Calculated properties

At the DD-RSH-CAM with spin-orbit coupling level, La2SiN3 [C2/m] shows a calculated minimum direct energy gap less the fundamental gap with the dielectric-dependent range-separated hybrid DD-RSH-CAM of 0.10 eV.

According to DD-RSH-CAM with spin-orbit coupling, yttrium orthoborate (YBO3) [R-3c] has a calculated minimum direct energy gap less the fundamental gap with the dielectric-dependent range-separated hybrid DD-RSH-CAM of 0.23 eV.